Computed values

MoO2Cl2·H2O (space group Pmn21) was studied in r²SCAN, where its magnetic moment per atom equals 0.00 μ_B/atom.
orthorhombic AlPS4 (space group I222) was studied in r2SCAN+rVV10, where its magnetic moment per atom equals 0.00 μ_B/atom.
Within r2SCAN+U, Mg3CoO4 (space group I4/mmm) is found to have a magnetic moment per atom of 0.00 μ_B/atom.
Within rev-vdW-DF2, hexagonal HfReSi (space group P-62m) is found to have a magnetic moment per atom of 0.00 μ_B/atom.
CrV2O4(O2) (space group Pc) was studied in r2SCAN+U, where its magnetic moment per atom equals 0.00 μ_B/atom.
Within r2SCAN+rVV10, orthorhombic Br3Rb (space group Cmcm) is found to have a magnetic moment per atom of 0.00 μ_B/atom.
Within r²SCAN, Ag2WO4 (space group Pmn21) is found to have a magnetic moment per atom of 0.00 μ_B/atom.
3R-WSe2 (space group R3m) was studied in r2SCAN+D4, where its magnetic moment per atom equals 0.00 μ_B/atom.
NaTlSe (space group Pnma) was studied in HSE06+D3, where its magnetic moment per atom equals 0.00 μ_B/atom.
tetragonal Au4HgP2Rb (space group I4/mmm) was studied in r²SCAN, where its magnetic moment per atom equals 0.00 μ_B/atom.
Within r2SCAN+rVV10, rhombohedral CrLiSeTe (space group R3m) is found to have a magnetic moment per atom of 0.00 μ_B/atom.
trigonal KNa2P2Rb3 (space group P3m1) was studied in r2SCAN+rVV10, where its magnetic moment per atom equals 0.00 μ_B/atom.
hexagonal AsCsO6Te (space group P6_322) was studied in r²SCAN, where its magnetic moment per atom equals 0.00 μ_B/atom.
Within r²SCAN, monoclinic C4O4Pb (space group C2/m) is found to have a magnetic moment per atom of 0.00 μ_B/atom.
A sheet of Ta3CrTe4Se4 was studied in HSE (remark: not the ground state), where its magnetic moment per atom equals 0.20 μ_B/atom.
Within r²SCAN, rhombohedral CaSe2Th (space group R3m) is found to have a magnetic moment per atom of 0.00 μ_B/atom.
Within r2SCAN+rVV10, orthorhombic AsKP2Rb (space group Fmmm) is found to have a magnetic moment per atom of 0.00 μ_B/atom.
orthorhombic HMoO2 (space group Cmc2_1) was studied in r2SCAN+U, where its magnetic moment per atom equals 0.00 μ_B/atom.
Within r²SCAN, tetragonal In2LiNb3 (space group P4/mmm) is found to have a magnetic moment per atom of 0.00 μ_B/atom.
TlBi (space group Pmma) was studied in r2SCAN+rVV10, where its magnetic moment per atom equals 0.00 μ_B/atom.
Within r²SCAN, monoclinic O4PSb (space group P2_1/m) is found to have a magnetic moment per atom of 0.00 μ_B/atom.
tetragonal K2O4SiZn (space group I-4) was studied in r²SCAN, where its magnetic moment per atom equals 0.00 μ_B/atom.
TlCa2SbTe4 (space group R3m) was studied in r²SCAN, where its magnetic moment per atom equals 0.00 μ_B/atom.
Within r²SCAN, ε-OTi is found to have a magnetic moment per atom of 0.00 μ_B/atom.
Within HSE, Li5Cu3Re8O32 (space group P3) is found to have a magnetic moment per atom of 0.00 μ_B/atom.
Within GGA-PBEsol, triclinic CdP8Sc (space group P-1) is found to have a magnetic moment per atom of 0.00 μ_B/atom.
Within r²SCAN, rhombohedral F3O3ScW (space group R3) is found to have a magnetic moment per atom of 0.00 μ_B/atom.
cubic Cl3K (space group Pm-3n) was studied in r²SCAN, where its magnetic moment per atom equals 0.00 μ_B/atom.
Within r2SCAN+U+rVV10, monoclinic Bi2FeMnO6 (space group Cm) is found to have a magnetic moment per atom of 0.10 μ_B/atom.
tetragonal Bi2IrLu4 (space group I4/mcm) was studied in r²SCAN (remark: the magnetic order is undecided), where its magnetic moment per atom equals 0.10 μ_B/atom.
Within r²SCAN, hexagonal GaLaZn (space group P6_3/mmc) is found to have a magnetic moment per atom of 0.00 μ_B/atom.
Within r²SCAN, trigonal AgAlS2 (space group P3m1) is found to have a magnetic moment per atom of 0.00 μ_B/atom.